Computed values

LuCsO2 (P63/mmc, #194) / MACE-MPA-0 (machine-learned potential) / volume of the conventional unit cell 143.4 Å³ / number of atoms in the cell 8
Pd2PtFe (Fm-3m, #225) / BLYP / volume of the conventional unit cell (16 atoms) 256.0 Å³
Co2ZrSr (P4/mmm, #123) / MACE-MPA-0 (machine-learned potential) / volume of the conventional unit cell (Z = 1) 81.53 Å³
PdNb2S3Se3 (Cm) / rev-vdW-DF2 / volume of the conventional unit cell (Z = 2) 368.7 Å³
Zn6CdMgO8 (Cm, #8) / SevenNet-0 (machine-learned potential) / volume of the conventional unit cell (32 atoms) 413.0 Å³
SrMnO2 (I-42d) / r²SCAN+U / volume of the conventional unit cell 245.0 Å³ / number of atoms in the cell 16 / volume per atom 15.31 Å³
ZnHgMgS3 (Imm2, #44) / SevenNet-l3i5+D3(BJ) (machine-learned potential) / volume of the conventional unit cell (12 atoms) 269.2 Å³ / volume per atom 22.44 Å³
Cu16Al16Si4O41 (P1) / r²SCAN+U+rVV10 / volume of the conventional unit cell (Z = 1) 800.8 Å³
CuAlF6 (R-3) / DFT (PBEsol) / volume of the conventional unit cell (hexagonal axes, 24 atoms) 260.1 Å³ / volume per atom 10.84 Å³
NaKBr2 (P-3m1, #164) / DFT (PBEsol) / volume of the conventional unit cell (4 atoms) 121.2 Å³
Ta3Ti3C2N4 (P3m1, #156) / MACE-MPA-0 (machine-learned potential) / volume of the conventional unit cell (12 atoms) 124.0 Å³
HfFeMnSi2 (I-4m2, #119) / DFT (r2SCAN) (remark: doubtful) / volume of the conventional unit cell (10 atoms) 141.3 Å³